γ-TiAl
functional: PET-MAD, by thermodynamic integration
melting temperature T_m calculated with a foundation potential: 1827 K
heat of fusion by a universal potential: 54.2 kJ/mol
volume change on melting (universal potential): 5.5 %
observed: TiAl (γ, L1_0, P4/mmm): melting point 1753 K (incongruent)

NbAl2 (I41/amd)
functional: PET-MAD, by thermodynamic integration
melting temperature T_m calculated with a foundation potential: 1815 K
heat of fusion by a universal potential: 78.9 kJ/mol
volume change on melting (universal potential): 7.0 %

Zr3Nb2Ge3B (P63/mcm)
functional: PET-MAD, by thermodynamic integration
melting temperature T_m calculated with a foundation potential: 2168 K
heat of fusion by a universal potential: 384.3 kJ/mol
volume change on melting (universal potential): 9.3 %

YPtAl (Pnma)
functional: PET-MAD, by thermodynamic integration
melting temperature T_m calculated with a foundation potential: 1828 K
heat of fusion by a universal potential: 87.3 kJ/mol
volume change on melting (universal potential): 7.1 %